Calculated properties

With r2SCAN, we obtain for monoclinic Co$_{5}$Pd (space group C2/m) a magnetic moment at the Pd site of 0.28 μ_B.
Calculations on monoclinic Rb$_{3}$PuF$_{6}$ (space group P2$_{1}$/c) with r2SCAN+U yield a magnetic moment at the Pu site of 4.37 μ_B.
Calculations on orthorhombic Mn$_{6}$Co$_{5}$Ru (space group Immm) with r2SCAN yield a magnetic moment at the Ru site of -0.59 μ_B.
With r2SCAN, we obtain for tetragonal AgPt$_{2}$F$_{11}$ (space group I4/mcm) a magnetic moment at the Ag site of 0.22 μ_B and a magnetic moment at the Pt site of 0.32 μ_B.
With r2SCAN, we obtain for orthorhombic NbCoNiRh (space group Pmmm) a magnetic moment at the Nb site of -0.26 μ_B, a magnetic moment at the Co site of 1.08 μ_B, a magnetic moment at the Ni site of 0.18 μ_B and a magnetic moment at the Rh site of 0.11 μ_B.
With r2SCAN, we obtain for Ba2Sr3Ga2 (space group C2/m) a magnetic moment at the Ga site of 0.11 μ_B.
Calculations on orthorhombic Y$_{6}$GeSe$_{4}$ (space group Cmcm) with r2SCAN+rVV10 yield a magnetic moment at the Ge site of -0.04 μ_B.
Calculations on rhombohedral MnSc$_{7}$Cl$_{12}$ (space group R-3) with r2SCAN yield a magnetic moment at the Mn site of -0.42 μ_B.
With r2SCAN, we obtain for VNi6Pt5 (space group Immm) a magnetic moment at the V site of -1.19 μ_B.
Calculations on CsCuUS4 (space group P21/m) with r2SCAN+rVV10 yield a magnetic moment at the Cu site of -0.05 μ_B and a magnetic moment at the U site of 1.34 μ_B.
With r2SCAN+rVV10, we obtain for CaYBi (space group I4/mmm) a magnetic moment at the Y site of 0.39 μ_B.
Calculations on CsK2UF8 (space group I4/mmm) with r2SCAN+U yield a magnetic moment at the U site of 0.87 μ_B.
With r2SCAN+rVV10, we obtain for rhombohedral Na$_{3}$Ce$_{3}$GeS$_{8}$ (space group R-3m) a magnetic moment at the Ce site of 0.40 μ_B.
Calculations on orthorhombic K$_{2}$Am$_{2}$Ti$_{3}$O$_{10}$ (space group Fmm2) with r2SCAN yield a magnetic moment at the Am site of 5.60 μ_B.
Calculations on TiIn2 (space group P4/mmm) with r2SCAN yield a magnetic moment at the Ti site of 1.02 μ_B.
With r2SCAN, we obtain for monoclinic cerium diphosphide (space group P2$_{1}$/c) a magnetic moment at the Ce site of 0.90 μ_B.
Calculations on TiNbMnCo (space group P4mm) with r2SCAN yield a magnetic moment at the Ti site of -0.03 μ_B, a magnetic moment at the Nb site of 0.05 μ_B, a magnetic moment at the Mn site of -0.21 μ_B and a magnetic moment at the Co site of 1.41 μ_B.
Calculations on UFe4P12 (space group Im-3) with r2SCAN yield a magnetic moment at the U site of 1.91 μ_B.
Calculations on EuRuGe (space group P4/nmm) with r2SCAN yield a magnetic moment at the Eu site of 6.80 μ_B and a magnetic moment at the Ru site of -0.11 μ_B.
Calculations on TaFe4Ir (space group F-43m) with r2SCAN yield a magnetic moment at the Ta site of -0.51 μ_B, a magnetic moment at the Fe site of 2.60 μ_B and a magnetic moment at the Ir site of 0.61 μ_B.
With r2SCAN, we obtain for Ti6Rh2Al (space group C2/m) a magnetic moment at the Rh site of -0.07 μ_B.
With r2SCAN, we obtain for AgMg2WO6 (space group P1) a magnetic moment at the Ag site of 0.40 μ_B.
With r2SCAN+rVV10, we obtain for orthorhombic Y$_{5}$GaBi$_{2}$ (space group Pbam) a magnetic moment at the Ga site of -0.09 μ_B and a magnetic moment at the Bi site of -0.04 μ_B.
Calculations on tetragonal TaFe$_{2}$Ni (space group P4/mmm) with r2SCAN yield a magnetic moment at the Ta site of -0.50 μ_B, a magnetic moment at the Fe site of 2.02 μ_B and a magnetic moment at the Ni site of -0.16 μ_B.
Calculations on FrMnTe2 (space group C2/c) with r2SCAN+rVV10 yield a magnetic moment at the Mn site of 3.98 μ_B and a magnetic moment at the Te site of -0.10 μ_B.
Calculations on triclinic C$_{8}$H$_{10}$FeN$_{4}$O$_{6}$S$_{2}$ (space group P-1) with r2SCAN+rVV10 yield a magnetic moment at the Fe site of 3.39 μ_B.
With r2SCAN, we obtain for orthorhombic Nb$_{3}$NiN (space group Cmcm) a magnetic moment at the Ni site of 0.12 μ_B.
Calculations on N6 Pu1 Sr3 Th2 (space group No. 12) with r2SCAN yield a magnetic moment at the Pu site of 3.73 μ_B.
With r2SCAN, we obtain for EuZr4(PO4)6 (space group R-3) a magnetic moment at the Eu site of 6.81 μ_B.
Calculations on fluorite americium dioxide with r2SCAN yield a magnetic moment at the Am site of 4.87 μ_B and a magnetic moment at the O site of -0.18 μ_B.
With r2SCAN, we obtain for orthorhombic LaNpF$_{6}$ (space group Imm2) a magnetic moment at the Np site of 3.51 μ_B.
Calculations on tetragonal SrEu$_{2}$AsCl$_{3}$ (space group P4/mmm) with r2SCAN+rVV10 yield a magnetic moment at the Eu site of 6.85 μ_B and a magnetic moment at the As site of -0.08 μ_B.